DFT results

Task: estimate the r2SCAN+rVV10 and r2SCAN result for BSeF (R3m, #160).
Answer: electron Frohlich coupling 0.518, electron polaron binding 43 meV, electron polaron mass 0.47 m_e, hole Frohlich coupling 0.485 and hole polaron binding 41 meV